Formula, Space group, Method, Result
Th₂AuGa₃ intermetallic, P6̄m2, r2SCAN meta-GGA, elongation of the equilibrium crystal shape 1; flatness of the equilibrium crystal habit 1.093; weighted surface energy γ̄ (Wulff shape) 1.19 J/m2; 5 nm particle formation energy -0.482 eV atom⁻¹; Wulff crystal sphericity 0.93
Ca2Ir2Ga, Immm, r2SCAN+rVV10, elongation of the equilibrium crystal shape 1.1; flatness of the equilibrium crystal habit 1.2; fraction of the Wulff shape covered by the predominant {hkl} family 31 %; weighted surface energy γ̄ (Wulff shape) 1.333 J/m2; 5 nm particle formation energy -0.390 eV atom⁻¹; Wulff crystal sphericity 0.94